First-principles data

1. Mn₅Co₆Ga (P3̄m1): r2SCAN meta-GGA net magnetic moment 0.00 μB per atom